According to DFT (PBE), Fe<sub>2</sub>TiSc<sub>2</sub>Si<sub>3</sub> (#63) has a volume of the conventional unit cell of 483.2 Å³ and a number of formula units Z of 4.
According to r2SCAN meta-GGA, monoclinic Nb<sub>6</sub>C<sub>5</sub> (#12) has a volume of the conventional unit cell of 269.1 Å³ and a number of atoms in the cell of 22.
According to r2SCAN meta-GGA, La<sub>3</sub>S<sub>4</sub> (#65) has a volume of the conventional unit cell of 410.1 Å³ and a number of formula units Z of 2.
At the r²SCAN+rVV10 level, Pt<sub>5</sub>RhBa<sub>12</sub> (#12) shows a volume of the conventional unit cell of 1578 Å³ and a number of formula units Z of 2.
At the DFT (PBEsol) level, InPS<sub>4</sub> (#82) shows a volume of the conventional unit cell of 285.7 Å³ and a number of formula units Z of 2.
According to DFT (PBEsol), CaCs<sub>2</sub>I<sub>3</sub>Cl (#71) has a volume of the conventional unit cell of 621.3 Å³ and a number of formula units Z of 2.
According to SG4, Sn<sub>4</sub>PtIr (#123) has a volume of the conventional unit cell of 129.9 Å³, a number of atoms in the cell of 6 and a volume per atom of 21.64 Å³.
According to MS2, TiRuPtAl (F-43m) has a volume of the conventional unit cell of 227.9 Å³, a number of atoms in the cell of 16 and a volume per atom of 14.24 Å³.
According to r2SCAN meta-GGA, Sn<sub>4</sub>PbMgSe<sub>6</sub> (#10) has a volume of the conventional unit cell of 321.0 Å³ and a number of formula units Z of 1.
According to r2SCAN meta-GGA, NiCeSb<sub>2</sub> (#11) has a volume of the conventional unit cell (Z = 2) of 189.7 Å³.
At the r2SCAN meta-GGA level, HgCdO<sub>2</sub> (#166) shows a volume of the conventional unit cell (hexagonal axes) of 199.7 Å³ and a number of formula units Z of 3.
According to Stillinger-Weber (force field), sphalerite (ZnS) has a volume of the conventional unit cell (8 atoms) of 158.0 Å³.
According to HSEsol, Pd<sub>5</sub>K<sub>10</sub>Cl<sub>24</sub> (#99) has a volume of the conventional unit cell of 1076 Å³ and a number of formula units Z of 1.
At the rVV10 level, Mg2PbSiP4 (I-4) shows a volume of the conventional unit cell of 386.7 Å³, a number of formula units Z of 2 and a volume per atom of 24.17 Å³.
According to r2SCAN meta-GGA, AlZn<sub>7</sub>Ba<sub>2</sub> (#115) has a volume of the conventional unit cell of 221.2 Å³ and a number of atoms in the cell of 10.
At the DFT (PBE) level, Fe<sub>2</sub>Cr<sub>2</sub>Ti<sub>3</sub>B<sub>3</sub> (#166) shows a volume of the conventional unit cell (hexagonal axes) of 366.0 Å³ and a number of formula units Z of 3.
According to RPBE, Ge<sub>5</sub>Si (#44) has a volume of the conventional unit cell of 288.4 Å³ and a number of formula units Z of 2.
According to r2SCAN meta-GGA, Bi<sub>2</sub>Yb<sub>4</sub>O (#139) has a volume of the conventional unit cell of 346.8 Å³ and a number of atoms in the cell of 14.
At the DFT (PBEsol) level, Pd<sub>2</sub>ZrGe<sub>3</sub> (#139) shows a volume of the conventional unit cell of 415.0 Å³, a number of atoms in the cell of 24 and a volume per atom of 17.29 Å³.
According to r2SCAN meta-GGA, SrSn2P2 (P-3m1) has a volume of the conventional unit cell of 140.2 Å³ and a number of formula units Z of 1.
According to r2SCAN meta-GGA, AlPt<sub>4</sub>Tm (#139) has a volume of the conventional unit cell of 382.6 Å³ and a number of formula units Z of 4.
At the r2SCAN meta-GGA level, ZnBaO<sub>2</sub> (#194) shows a volume of the conventional unit cell (8 atoms) of 172.2 Å³ and a volume per atom of 21.52 Å³.
According to r2SCAN meta-GGA, BeB<sub>2</sub>CN<sub>4</sub> (#82) has a volume of the conventional unit cell of 95.52 Å³, a number of atoms in the cell of 16 and a volume per atom of 5.970 Å³.
At the DFT (PBEsol) level, Pt (#225) shows a volume of the conventional unit cell (4 atoms) of 60.06 Å³ and a volume per atom of 15.01 Å³.